Q: What does DFT (r2SCAN) give for Mg₃Pd₃Al [R-3m]?
A: The colour CIELAB (L*) is 89, the colour CIELAB (a*) is -3, the colour CIELAB (b*) is 26 and the colour CIELAB (C*) is 26.

Task: estimate the PET-MAD-S 1.6 (machine-learned potential) result for ZrNbO₄ [R-3m] (-1% uniaxial deformation along [0001]).
Answer: volume 10.6 Å³/atom

Q: What does DFT (r2SCAN) give for Sr₃Ge₂ [P4/mbm]?
A: The elastic constant (C11) is 61.4 GPa, the elastic constant (C12) is 13.4 GPa, the elastic constant (C13) is 28.5 GPa, the elastic constant (C33) is 34.5 GPa, the elastic constant (C44) is 19.6 GPa and the elastic constant (C66) is 29.9 GPa.

Q: What does DFT (r2SCAN) give for Cr₂Al [P-3m1]?
A: The states at the Fermi level per eV per atom of its element (Cr 3d) is 0.051 and the states at the Fermi level per eV per atom of its element (Al 3p) is 0.017.

Q: What does r2SCAN+rVV10 give for BaUNpS₆ [P-31c]?
A: The volume is 29.4 Å³/atom.

Q: What does r2SCAN with HSE06 band edges give for the Al_Be defect in Ag₂BeSiS₄ [I-4]?
A: The emission width at 300 K (hole capture at charge -1) is 0.41 eV.

Q: What does r2SCAN+rVV10 give for ditungsten carbide (010)/pentamolybdenum trisilicide (101)?
A: The work of separation is 5.37 J/m², the shortest distance across is 2.11 Å and the contact potential is 0.408 eV.

Task: estimate the DFT (PBEsol) result for HfTi₃Ga₂ [P-3m1].
Answer: volume 16.3 Å³/atom

Task: estimate the DFT (r2SCAN) result for PdPtSi₂ [P2₁/m].
Answer: mean Bader basin volume (Pd) 16.6 Å³, mean Bader basin volume (Pt) 20.0 Å³ and mean Bader basin volume (Si) 11.6 Å³

Q: What does hybrid DFT (HSE06) give for electrons in NdBr3 [Cmcm]?
A: The Seebeck coefficient at 300 K (doping 1e+18 per cm³) is -500 μV/K, the Seebeck coefficient at 300 K (doping 1e+19 per cm³) is -304 μV/K, the Seebeck coefficient at 300 K (doping 1e+20 per cm³) is -126 μV/K and the Seebeck coefficient at 300 K (doping 1e+21 per cm³) is -35 μV/K.

Task: estimate the DFT (r2SCAN) result for Er₃CuAl₃Si₂ [P-62m].
Answer: shear modulus 67 GPa and Young's modulus 163 GPa

Q: What does DFT (r2SCAN) give for Sc3PtCu2In3 [P-62m]?
A: The calculated band gap is 0.00 eV.

Q: What does hybrid DFT (HSE06) give for In₆GaPAs₆ [R3m]?
A: The calculated smallest direct gap is 0.290 eV.

Task: estimate the DFT (r2SCAN) result for Y₃Pd₂Al₄ [C2/m].
Answer: formation energy -0.75 eV/atom

Task: estimate the r2SCAN+rVV10 with HSE06 band edges result for the zirconium disilicide (010)/lithium chloride (100) contact (remark: this method failed a lab check: a barrier's change between two metals on one substrate).
Answer: electron barrier 2.58 eV and hole barrier 5.32 eV

Task: estimate the r2SCAN+rVV10 result for an excess electron self-trapped as a small polaron in Zn₃BeTe₄ [P-43m] (remark: no self-trapped carrier was found).
Answer: trapping energy 0.00 eV

Q: What does r2SCAN+U give for Ca₂Mn₂O₇ [P-1]?
A: The energy above hull is 104 meV/atom and the density is 3.58 g/cm³.

Task: estimate the Meep, on r2SCAN+rVV10 result for Ca₂PrZn [I4/mmm].
Answer: contrast of the mask's dense lines 93.9 % and mask's difference in best focus between two pitches 12.6 nm

Task: estimate the HSE06 with spin–orbit coupling result for mobile electrons in Sc₃InS₆ [R3].
Answer: Seebeck coefficient at 900 K (doping 1e+18 per cm³) -728 μV/K, Seebeck coefficient at 900 K (doping 1e+19 per cm³) -529 μV/K, Seebeck coefficient at 900 K (doping 1e+20 per cm³) -331 μV/K and Seebeck coefficient at 900 K (doping 1e+21 per cm³) -136 μV/K

Q: What does vdW-DF2 give for SrPb5Se6 [C2/m]?
A: The calculated smallest direct gap is 1.123 eV.

Task: estimate the r2SCAN+U shifted to the HSE06 gap result for Na₂CdFeCl₆ [P1].
Answer: refractive index at 589 nm (nearly perpendicular to the ac plane) 1.80, refractive index at 589 nm (at 51° from c) 1.81 and refractive index at 589 nm (at 23° from a) 1.82

Q: What does DFT (r2SCAN) give for Ba2YF8 [C2/m]?
A: The magnetisation is 0.070 T and the spin polarisation at Fermi level is -100 %.

Q: What does r2SCAN shifted to the HSE06 gap give for Na4MgU3N8 [R-3m]?
A: The onset of direct absorption at 1 per μm is 3.01 eV, the calculated onset above band gap is 0.33 eV, the onset of direct absorption at 10 per μm is 3.39 eV, the direct absorption at 589 nm is 0.00 per μm and the efficiency of an ideal solar cell 0.5 μm thick by direct absorption is 3.9 %.

Task: estimate the GFN1-xTB (tight binding) result for a two-dimensional crystal of WMoS₃Se (+2% in-plane uniaxial strain perpendicular to the shortest lattice vector, other dimensions fixed).
Answer: hole mass (harmonic mean over directions) 1.196 m_e, energy relative to the unstrained cell 3.540 meV/atom and uniaxial stress, positive in tension 1.809 N/m

Q: What does r2SCAN+U give for Cs₂VF₆ [Immm]?
A: The mean on site force constant (Cs) is 31 N/m, the mean on site force constant (V) is 556 N/m and the mean on site force constant (F) is 113 N/m.

Task: estimate the r2SCAN with HSE06 band edges result for the Hᵢ defect in CuAlSeS [I2₁2₁2₁] (growth conditions most conducive to defect formation).
Answer: formation energy with Fermi level at valence band top (charge +1) 0.89 eV, formation energy with Fermi level at valence band top (charge 0) 1.95 eV and formation energy with Fermi level at valence band top (charge -1) 3.08 eV

Q: What does r2SCAN+rVV10 give for Pm-3m BaMoO3(111) on P63/mmc Cd(0001)?
A: The work of separation is 1.25 J/m², the shortest distance across is 2.95 Å and the contact potential is -0.162 eV.

Q: What does DFT (r2SCAN) give for HfFe [Pm-3m]?
A: The plasma frequency is 3.62 eV, the rms Fermi velocity is 4.81 ×10⁵ m/s and the resistivity times mean free path is 19.5 ×10⁻¹⁶ Ω m².

Task: estimate the r2SCAN, against HSE06's band edges result for the Cr_Si defect in zinc-blende GeSi.
Answer: defect's acceptor level, above the valence-band top 0.69 eV and defect's deepest level, from the nearer band edge 0.41 eV

Task: estimate the r2SCAN+rVV10 result for silver(111) in contact with BaO-ended barium stannate (001) (cubic perovskite structure) (remark: this method failed a lab check: a work of adhesion's change between two substrates).
Answer: work of separation 0.57 J/m², work of adhesion (at most twice the metal's surface energy) 0.57 J/m² and contact angle 123 degrees

Task: estimate the r2SCAN with spin–orbit coupling result for holes in BiSbTe2S [R3m] (remark: The undoped crystal's own electrons and holes change the coefficient by 10 μV/K or more up to 10¹⁸ per cm³ at 300 K, up to 10¹⁹ at 600 K and up to 10²⁰ at 900 K, and the second set's often at heavier doping and lower temperature too. Those values hang on the gap, and on giving electrons and holes the same relaxation time. r2SCAN usually makes a gap too narrow. HSE06 gives these bands a gap of 0.05 eV).
Answer: highest power factor over relaxation time (600 K) 49 ×10¹⁰ W/(m K² s) and highest power factor over relaxation time (900 K) 83 ×10¹⁰ W/(m K² s)

Q: What does DFT (r2SCAN) give for Sr₄Ti₃Nb₂O₁₅ [R-3m]?
A: The volume is 12.6 Å³/atom.